Simulation summary

Calculations on Al3AsS3 (Cmc21, #36) with r2SCAN+rVV10 yield a unit cell volume (Z = 4) of 620.2 Å³ and a volume per atom of 22.15 Å³.